Computed values

r²SCAN+U and PBEsol+U gives Rb₂Pd₃US₆ (space group Fmmm) a vibrational frequency with the highest IR intensity of 249 cm^-1, an integrated intensity of the strongest infrared absorption band of 469 km/mol, an infrared intensity sum of 1764 km/mol and a highest LO frequency of the IR-active modes of 348 cm^-1.